According to DFT (r2SCAN), Sn₅Ag (No. 65) has an Ag 4d orbital occupancy per atom of 9.8, an occupied Ag 4d band centre relative to E_F of -4.90 eV, a Sn 5s orbital occupancy per atom of 1.7, an occupied Sn 5s band centre relative to E_F of -6.66 eV, a Sn 5p orbital occupancy per atom of 2.4 and an occupied Sn 5p band centre relative to E_F of -3.36 eV.
According to r2SCAN+rVV10, Sb₃AsSe₆ (No. 11) has a Se 4p orbital occupancy per atom of 4.4 and a barycentre of the filled part of the Se 4p band referenced to the valence band edge E_v of -3.06 eV.
According to DFT (r2SCAN), Zn₂Ni₂Ca₃Sb₄ (No. 164) has a Ni 3d orbital occupancy per atom of 9.0, an occupied Ni 3d band centre relative to E_F of -1.27 eV, a Zn 3d orbital occupancy per atom of 10, an occupied Zn 3d band centre relative to E_F of -7.46 eV, a Sb 5s orbital occupancy per atom of 1.7 and an occupied Sb 5s band centre relative to E_F of -9.53 eV.
At the DFT (r2SCAN) level, ZrHfGe₂Sb₂ (No. 99) shows a Ge 4p orbital occupancy per atom of 2.7, an occupied Ge 4p band centre relative to E_F of -3.09 eV, a Sb 5s orbital occupancy per atom of 1.6, an occupied Sb 5s band centre relative to E_F of -9.30 eV, a Sb 5p orbital occupancy per atom of 3.4 and an occupied Sb 5p band centre relative to E_F of -2.77 eV.